DFT results

At the DFT-r2SCAN level, Ca2MgRu2 (Immm) shows a magnitude of the Mg quadrupole coupling constant of 16.7 MHz, a highest zero-field quadrupole resonance frequency of the Mg nuclei of 4.86 MHz, a main component V_zz of the EFG tensor at Ru of 19.0 ×10²¹ V/m², a η of the EFG at Ru of 0.05, a magnitude of the Ru quadrupole coupling constant of 212 MHz and a highest zero-field quadrupole resonance frequency of the Ru nuclei of 63.5 MHz.